DFT results

Zr₃Mo₃SiC₅ (P6₃mc) was studied in DFT-r2SCAN, where its calculated energy gap equals 0.0 eV. Ba₃TiSn₂O₉ (P3̄m1) was studied in GW (G0W0 from r2SCAN), where its calculated energy gap equals 4.7 eV.